Computed values

DFT (r2SCAN) gives monoclinic Sr2Sc2O5 (C2/m) a calculated electronic band gap of 4.14 eV.

r2SCAN shifted to the HSE06 gap gives monoclinic Rb4HgF7 (C2/m) a refractive index at 589 nm for light polarized nearly perpendicular to the ab plane of 1.26, an index of refraction at 589 nm for light polarized almost perpendicular to the ac-plane of 1.09 and a refractive index at 589 nm in a direction 11° from the a axis of 1.27.

DFT (r2SCAN) predicts that Na2PdCl4 (P4/ncc) (at 300 K) has an upper cut-off frequency enclosing 50% of the integrated spectral thermal conductivity κ(ω) for 100 nm grains of 33 cm-1 and an upper cut-off frequency enclosing 90% of the integrated spectral thermal conductivity κ(ω) for 100 nm grains of 103 cm-1.

DFT (r2SCAN) predicts that rhombohedral Lu3Fe7Co2(10-11) (R-3m) has a surface energy γ of 1.95 J m⁻².

DFT (r2SCAN) gives tetragonal Ca4Ag2N (I4_1/amd) a D(EF) of 0.59 per eV per atom.

DFT (r2SCAN) gives monoclinic NbAs2(10-1) (C2/m) (top layer As, then As and Nb) a direction-averaged surface stress (tensile positive) of 1.7 N/m.

r2SCAN+rVV10 gives La6Ir2Se3S (C2/m) an Im ε_inter at ħω = 0.5 eV of 39, an Im ε_inter at ħω = 0.75 eV of 32, an Im ε_inter at ħω = 1 eV of 14, an Im ε_inter at ħω = 1.25 eV of 7.5, an Im ε_inter at ħω = 1.5 eV of 5.3 and an Im ε_inter at ħω = 2 eV of 2.6.

DFT (r2SCAN) gives tetragonal Ca3LaSn12 (P4/mmm) a volume-normalised absorption cross-section of a small spherical particle in water over 400–700 nm of 11 μm²/μm³ and a volume-normalised absorption cross-section of a small spherical particle in water over 700–1350 nm of 1.9 μm²/μm³.

optPBE-vdW gives cubic MnRh2Ga (Fm-3m) a magnetization M of 1.03 μB per atom.

DFT-PBEsol predicts that orthorhombic Rb2NaAgTiTe4 (C222) has a cell volume per atom of 36.0 Å³ per atom.

r2SCAN+rVV10 predicts that orthorhombic Y4SiSe2 (Cmcm) has a minimum yttrium–selenium bond distance d_min of 2.77 Å and a minimum yttrium–silicon bond distance d_min of 2.84 Å.

DFT (r2SCAN) gives orthorhombic OsAsP (Pmn2_1) a cell volume per atom of 15.9 Å³ per atom.